Simulation summary

[r²SCAN] Al4Cu3Ir4Mo [C2]: separation of the closest pair of atoms = 2.502 Å